Simulation summary

| Compound | Space group | Functional | Volume of the unit cell (10 atoms) [Å³] | Volume per atom [Å³] |
|---|---|---|---|---|
| Zn2CdAl2 | I4/mmm | r²SCAN | 180.5 | 18.05 |